Calculated properties

LiNbO3-type magnesium titanate, Al-on-Ti substitution (Al$_{\mathrm{Ti}}$) by r²SCAN with HSE06 band edges (remark: further charges may be stable) -> (0/−1) acceptor level above the valence band 1.32 eV, (0/−1) acceptor level below the conduction band 3.79 eV
LaV3O9 (P21/m), La on V's site, site 2e at 0.74 0.25 0.35 by r²SCAN with HSE06 band edges -> (−1/−2) double acceptor level above the valence band 1.95 eV, (−1/−2) double acceptor level below the conduction band 2.25 eV
α-germanium telluride (R3m, No. 160), Li-on-Ge substitution (Li$_{\mathrm{Ge}}$) by r²SCAN+rVV10 with HSE06 band edges -> (0/−1) acceptor level above the valence band 0.00 eV, (0/−1) acceptor level below the conduction band 0.72 eV
orthorhombic antiperovskite Ca$_3$SiO (Pnma, No. 62), vacancy on the O sublattice (V$_{\mathrm{O}}$) by HSE06 (remark: further charges may be stable) -> (+1/0) donor level above the valence band 0.05 eV, (+1/0) donor level below the conduction band 0.56 eV
AlN (Fm-3m), Al on N's site by r²SCAN with HSE06 band edges (remark: further charges may be stable) -> (+1/0) donor level above the valence band 3.42 eV, (+1/0) donor level below the conduction band 2.64 eV, (0/−1) acceptor level above the valence band 3.52 eV, (0/−1) acceptor level below the conduction band 2.54 eV
trigonal SmLi$_3$Sb$_2$ (P$\bar{3}$m1, No. 164), Li-on-Sm antisite defect (Li$_{\mathrm{Sm}}$) by HSE06 (remark: further charges may be stable; 4f levels left out) -> (0/−1) acceptor level above the valence band 0.00 eV, (0/−1) acceptor level below the conduction band 0.07 eV, (−1/−2) double acceptor level above the valence band 0.02 eV, (−1/−2) double acceptor level below the conduction band 0.06 eV
thortveitite-type magnesium pyrophosphate, N-on-O substitution (N$_{\mathrm{O}}$), 2c position, (x, y, z) = (0, 0, 0.5) by HSE06 -> (0/−1) acceptor level above the valence band 2.38 eV, (0/−1) acceptor level below the conduction band 5.12 eV
monoclinic C$_{15}$H$_{10}$CdO$_6$ (P2/c, No. 13), vacancy on the H sublattice (V$_{\mathrm{H}}$), Wyckoff site 4g, x = 0.47, y = 0.07, z = 0.1 by r²SCAN+rVV10 with HSE06 band edges -> (+1/0) donor level above the valence band 0.18 eV, (+1/0) donor level below the conduction band 3.13 eV
4H-silicon carbide (P6$_3$mc, No. 186), B–vacancy defect pair (B$_{\mathrm{Si}}$–V$_{\mathrm{Si}}$) by r2SCAN (remark: B_Si–v_Si(0) can rearrange into a lower defect; B_Si–v_Si can rearrange into a lower defect) -> (0/−1) acceptor level above the valence band 0.64 eV
Ca3Cu2Zn2As4 (P-3m1), interstitial H by r²SCAN with HSE06 band edges -> (0/−1) acceptor level above the valence band 0.01 eV, (0/−1) acceptor level below the conduction band 0.66 eV
monoclinic Sr$_4$O$_4$Se$_3$ (Pm, No. 6), vacancy on the O sublattice (V$_{\mathrm{O}}$), 1a site at (0.88, 0, 0.59) by r²SCAN with HSE06 band edges (remark: further charges may be stable) -> (+1/0) donor level above the valence band 0.48 eV, (+1/0) donor level below the conduction band 2.87 eV, (0/−2) transition level above the valence band 2.02 eV, (0/−2) transition level below the conduction band 1.33 eV, (−2/−4) transition level above the valence band 2.16 eV, (−2/−4) transition level below the conduction band 1.19 eV
amorphous Zr2Al2O7, interstitial H, mean over sites by HSE06 (remark: this method failed its lab check; a learned potential made the glass) -> (+1/−1) transition level above the valence band 3.72 eV, (+1/−1) transition level below the conduction band 1.55 eV
monoclinic SrSi$_7$N$_{10}$ (Pc, No. 7), vacancy on the N sublattice (V$_{\mathrm{N}}$), 2a site at (0.63, 0.13, 0.3) by r²SCAN with HSE06 band edges (remark: further charges may be stable) -> (+3/+1) transition level above the valence band 1.22 eV, (+3/+1) transition level below the conduction band 4.11 eV, (+1/0) donor level above the valence band 2.97 eV, (+1/0) donor level below the conduction band 2.35 eV, (0/−1) acceptor level above the valence band 3.24 eV, (0/−1) acceptor level below the conduction band 2.08 eV
hexagonal Be$_3$ZnRbF$_9$ (P$\bar{6}$c2, No. 188), Al-on-Be substitution (Al$_{\mathrm{Be}}$) by r²SCAN with HSE06 band edges -> (+1/−1) transition level above the valence band 6.57 eV, (+1/−1) transition level below the conduction band 2.23 eV
tetragonal Ga$_2$CuAsS$_2$ (I$\bar{4}$m2, No. 119), vacancy on the As sublattice (V$_{\mathrm{As}}$) by DD-RSH-CAM -> (+1/−1) transition level above the valence band 0.68 eV, (+1/−1) transition level below the conduction band 0.80 eV
Sc11Nb3O24 (P1), Mg on Sc's site, site 1a at 0.3 0.64 0.83 by r²SCAN with HSE06 band edges -> (+1/−1) transition level above the valence band 0.80 eV, (+1/−1) transition level below the conduction band 3.73 eV
ilmenite-type CuVO3 (R-3), interstitial Cu by HSE06 -> (+1/0) donor level above the valence band 0.57 eV, (+1/0) donor level below the conduction band 0.88 eV
TbTaO4 (C2/c), interstitial Ta by HSE06 (remark: further charges may be stable; 4f levels left out) -> (+1/0) donor level above the valence band 4.45 eV, (+1/0) donor level below the conduction band 1.26 eV, (0/−1) acceptor level above the valence band 4.73 eV, (0/−1) acceptor level below the conduction band 0.97 eV
rhombohedral TlKO$_2$ (R$\bar{3}$m, No. 166), K interstitial (K$_{\mathrm{i}}$) by DD-RSH-CAM -> (+1/0) donor level above the valence band 2.97 eV, (+1/0) donor level below the conduction band 0.03 eV
β-yttrium disilicate, Mg-on-Y substitution (Mg$_{\mathrm{Y}}$) by HSE06 (remark: further charges may be stable) -> (0/−1) acceptor level above the valence band 0.87 eV, (0/−1) acceptor level below the conduction band 5.72 eV
Mg2SnS4 (Pnma), Sn on S's site, site 8d at 0.17 0.5 0.24 by HSE06 -> (+1/0) donor level above the valence band 2.08 eV, (+1/0) donor level below the conduction band 1.16 eV
monoclinic MgPSeS$_2$ (C2/m, No. 12), F-on-S substitution (F$_{\mathrm{S}}$) by HSE06 -> (+1/0) donor level above the valence band 1.12 eV, (+1/0) donor level below the conduction band 2.33 eV, (0/−1) acceptor level above the valence band 1.16 eV, (0/−1) acceptor level below the conduction band 2.29 eV
hexagonal BaLiAs (P$\bar{6}$m2, No. 187), H interstitial (H$_{\mathrm{i}}$) by HSE06 -> (+1/−1) transition level above the valence band 0.26 eV, (+1/−1) transition level below the conduction band 0.97 eV
K3AlAs2 (P-1), Se on As's site, site 2i at 0.13 0.91 0.54 by HSE06 -> (+1/0) donor level above the valence band 1.12 eV, (+1/0) donor level below the conduction band 0.03 eV
triclinic ordered In$_{0.5}$Ga$_{1.5}$O$_3$ (P$\bar{1}$, No. 2), Si-on-Ga substitution (Si$_{\mathrm{Ga}}$), Wyckoff site 2i, x = 0.11, y = 0.17, z = 0.71 by r²SCAN with HSE06 band edges (remark: further charges may be stable) -> (+1/0) donor level above the valence band 3.73 eV, (+1/0) donor level below the conduction band 0.03 eV
MgTeO4 (P2/c), O vacancy, site 4g at 0.24 0.12 0.59 by HSE06 (remark: further charges may be stable) -> (+2/+1) double donor level above the valence band 1.00 eV, (+2/+1) double donor level below the conduction band 2.62 eV, (+1/0) donor level above the valence band 1.29 eV, (+1/0) donor level below the conduction band 2.33 eV
monoclinic CuLaTeS (P2$_1$/c, No. 14), vacancy on the S sublattice (V$_{\mathrm{S}}$) by DD-RSH-CAM (remark: further charges may be stable) -> (+2/+1) double donor level above the valence band 0.54 eV, (+2/+1) double donor level below the conduction band 0.55 eV, (+1/0) donor level above the valence band 0.77 eV, (+1/0) donor level below the conduction band 0.32 eV
cubic indium oxide, Mo–Zr defect pair (Mo$_{\mathrm{In}}$–Zr$_{\mathrm{In}}$) by HSE06 -> (+4/+3) transition level above the valence band 1.32 eV, (+4/+3) transition level below the conduction band 1.28 eV, (+3/+2) triple donor level above the valence band 1.99 eV, (+3/+2) triple donor level below the conduction band 0.61 eV
tetragonal Cu$_2$ZnSnS$_4$ (CZTS) (I$\bar{4}$2m, No. 121), Cu-on-Zn antisite defect (Cu$_{\mathrm{Zn}}$) by DD-RSH-CAM -> (+1/0) donor level above the valence band 0.26 eV, (+1/0) donor level below the conduction band 1.30 eV, (0/−1) acceptor level above the valence band 0.93 eV, (0/−1) acceptor level below the conduction band 0.63 eV
tetragonal TaSmNaKO$_5$ (P4/nmm, No. 129), vacancy on the O sublattice (V$_{\mathrm{O}}$), 8j, frac. coords. 0.02 0.02 0.67 by HSE06 (remark: further charges may be stable; 4f levels left out) -> (+2/0) transition level above the valence band 3.99 eV, (+2/0) transition level below the conduction band 1.09 eV
Ag2BeSiS4 (I-4), Al on Be's site by DD-RSH-CAM -> (+1/−1) transition level above the valence band 3.51 eV, (+1/−1) transition level below the conduction band 0.42 eV
MgCd3Te4 (I-42m), Te vacancy by HSE06 -> (+2/0) transition level above the valence band 1.12 eV, (+2/0) transition level below the conduction band 0.89 eV